a-Hf18.18La18.18O63.64, substitutional W impurity at the Hf site (W_{Hf}), mean over sites by HSE06 (remark: this method missed its lab check; a learned potential made the glass) => vertical trap level above the valence band edge for q = 0 → +1 2.49 eV, vertical transition level (0 → +1), depth below the conduction band minimum 2.84 eV, vertical trap level above the valence band edge for q = 0 → -1 5.31 eV, vertical transition level (0 → -1), depth below the conduction band minimum 0.02 eV, vertical trap level above the valence band edge for q = -1 → 0 3.02 eV, vertical transition level (-1 → 0), depth below the conduction band minimum 2.31 eV